DFT results

monoclinic B$_{3}$O$_{4}$Cl [P2$_{1}$, no. 4] (NM calculation) was studied in r2SCAN+rVV10, where its rigidity modulus equals 25 GPa and its Young's modulus of elasticity equals 58.1 GPa. Within r2SCAN+rVV10, monoclinic Na$_{2}$TiSb$_{2}$O$_{8}$ [C2/m, no. 12] is found to have a rigidity modulus of 36 GPa and a Young's modulus of elasticity of 95 GPa. Within DFT (r2SCAN), ullmannite-type PdSbTe is found to have a rigidity modulus of 36 GPa and a Young's modulus of elasticity of 94 GPa. tetragonal Th$_{2}$SnN$_{2}$Br [P4/nmm, no. 129] (NM calculation) was studied in DFT (r2SCAN), where its rigidity modulus equals 29 GPa and its Young's modulus of elasticity equals 72 GPa. Within DFT (r2SCAN), tetragonal SrLaF$_{4}$ [P4/mmm, no. 123] is found to have a rigidity modulus of 37 GPa and a Young's modulus of elasticity of 96 GPa. wolframite-type ScTaO4 [P2/c] was studied in DFT (r2SCAN), where its rigidity modulus equals 79 GPa and its Young's modulus of elasticity equals 209 GPa. Within DFT (r2SCAN), orthorhombic Tm$_{2}$UO$_{6}$ [Immm, no. 71] is found to have a rigidity modulus of 85 GPa and a Young's modulus of elasticity of 224 GPa. Within DFT (r2SCAN), monoclinic Rh$_{4}$PbBiSb$_{2}$ [Pm, no. 6] is found to have a rigidity modulus of 47 GPa and a Young's modulus of elasticity of 124 GPa.